Calculated properties

Q: What does PBEsol give for tetragonal Cd3 Cu1 Th8 (space group P422, no. 89)?
A: The volume of the unit cell is 328.1 Å³, the number of formula units Z is 1 and the volume per atom is 27.34 Å³.

Task: estimate the SevenNet-l3i5 (machine-learned potential) result for monoclinic C1 Ge2 Si7 Sn2 (space group Cm, no. 8).
Answer: cell volume V 504.8 Å³ and number of formula units Z 2

Task: estimate the r²SCAN result for orthorhombic Mg2 S1 Se2 Zn1 (space group Cmc21, no. 36).
Answer: conventional cell volume 571.0 Å³ and number of formula units Z 4

Task: estimate the r²SCAN result for monoclinic Al8 Mo2 W1 (space group C2/m, no. 12).
Answer: unit-cell volume 327.8 Å³, number of atoms in the cell 22 and volume per atom 14.90 Å³

Task: estimate the r2SCAN+rVV10 result for C18H22NiO14 (space group P-1).
Answer: cell volume 475.8 Å³ and number of atoms in the cell 55

Q: What does PET-OMAD-S (machine-learned potential) give for Bi4Se3Te3 (space group C2)?
A: The conventional cell volume is 609.9 Å³ and the number of formula units Z is 2.

Task: estimate the r²SCAN result for YbAlF5 (space group C2/c).
Answer: cell volume V 378.8 Å³, number of atoms in the cell 28 and volume per atom 13.53 Å³

Q: What does r²SCAN give for triclinic Ba1 Hf1 O6 W1 (space group P-1, no. 2)?
A: The volume of the conventional unit cell (Z = 8) is 1150 Å³ and the volume per atom is 15.97 Å³.

Q: What does r²SCAN give for HfRh4Cu2Si (space group P4/mmm)?
A: The unit cell volume is 108.8 Å³ and the number of formula units Z is 1.

Q: What does r²SCAN give for ScYN2 (space group R-3m)?
A: The unit cell volume (hexagonal axes, Z = 6) is 313.2 Å³ and the volume per atom is 13.05 Å³.

Task: estimate the r2SCAN+rVV10 result for monoclinic Cu1 Mn1 P2 Se6 (space group C2, no. 5).
Answer: unit-cell volume (Z = 2) 452.4 Å³

Q: What does HSE06 give for monoclinic Ag2 F6 Na1 (space group C2/c, no. 15)?
A: The cell volume (36 atoms) is 541.8 Å³ and the volume per atom is 15.05 Å³.

Q: What does HSE06 give for cubic Bi6 O19 Sr4 (space group I23, no. 197)?
A: The volume of the unit cell is 920.5 Å³ and the number of formula units Z is 2.

Q: What does PBE give for monoclinic lutetium orthotantalate (LuTaO4) (space group P21, no. 4)?
A: The cell volume V is 143.3 Å³ and the number of atoms in the cell is 12.

Task: estimate the PET-OMAD-S (machine-learned potential) result for chalcopyrite copper aluminium diselenide.
Answer: cell volume V (16 atoms) 340.7 Å³

Q: What does PBEsol give for Ba3Zn3AsP2H3 (space group R3)?
A: The unit cell volume (hexagonal axes) is 684.1 Å³, the number of atoms in the cell is 36 and the volume per atom is 19.00 Å³.

Task: estimate the PBEsol result for trigonal Al5 Ga1 N1 P5 (space group P3m1, no. 156).
Answer: conventional cell volume (Z = 1) 224.5 Å³

Q: What does r2SCAN+U give for rhombohedral Cu3 F6 Fe1 (space group R-3, no. 148)?
A: The unit cell volume (hexagonal axes) is 429.3 Å³ and the number of formula units Z is 3.

Q: What does r²SCAN give for cubic Ga1 Pt1 Sc1 Zn1 (space group F-43m, no. 216)?
A: The unit cell volume is 254.9 Å³, the number of formula units Z is 4 and the volume per atom is 15.93 Å³.

Task: estimate the r²SCAN result for monoclinic Cu1 Pd1 Sb4 (space group P21/c, no. 14).
Answer: volume of the unit cell (Z = 2) 273.2 Å³

Task: estimate the PBEsol result for orthorhombic Al7 Fe2 Nb1 (space group Amm2, no. 38).
Answer: conventional cell volume 280.4 Å³, number of formula units Z 2 and volume per atom 14.02 Å³

Task: estimate the PBE result for BaMg2P2 (space group P-3m1).
Answer: cell volume V 127.0 Å³, number of atoms in the cell 5 and volume per atom 25.40 Å³

Q: What does r2SCAN+D4 give for monoclinic As2 Se6 Te1 (space group C2/m, no. 12)?
A: The volume of the unit cell is 439.2 Å³ and the number of formula units Z is 2.

Q: What does r²SCAN give for CsGaTe2 (space group I-42d)?
A: The conventional cell volume (Z = 4) is 642.1 Å³.